Computed values

| Crystal | Space group | System | Theory | Result |
|---|---|---|---|---|
| Nb2O6Ta | P42/mnm | - | r²SCAN | atomic volume 11.9 Å^3/atom |
| Co5PtCu | I4mm | +0.75% shear strain between [110] and [001] | GGA-PBEsol | mean nearest-neighbor separation 2.446 angstrom; shortest Pt–neighbor distance in the first coordination shell 2.577 angstrom; distance from Pt to its farthest first-shell neighbor 2.659 angstrom |